With r2SCAN+rVV10, we obtain for Cl14HfNa in P1 a net spin moment (with spin-orbit coupling) of 1.00 μB per formula unit. Calculations on Ba3Bi3Ca2 in P63/mcm with r2SCAN+rVV10 yield a net spin moment (with spin-orbit coupling) of 0.99 μB per formula unit.